{"compound": "InAl6P4As3", "space_group": "R3m", "system": "neutral In-on-Al antisite (site 3 of 6), 42-atom cell", "method": "HSE06", "calculated widest gap near the Fermi level [eV]": 1.900, "calculated gap between filled and empty levels [eV]": 1.900}
{"compound": "tetragonal SnF4 (001)/cubic SrTiO3 (100) interface", "method": "r2SCAN+rVV10", "work of separation [J/m²]": 0.63, "shortest distance across [Å]": 2.50}
{"compound": "SmCsSiS4", "space_group": "P2_12_12_1", "system": "sulfur monovacancy (V_S), 4a (0.11, 0.25, 0.85)", "method": "r2SCAN+rVV10 with HSE06 band edges", "unpaired electrons (charge +2)": 0.00, "unpaired electrons (charge +1)": 1, "unpaired electrons (charge 0)": 0.00}
{"compound": "CaWO4", "space_group": "I41/a", "system": "(101) surface, ending in O over O, W and O, from the bulk band edges", "method": "r²SCAN", "surface ionization energy [eV]": 9.62}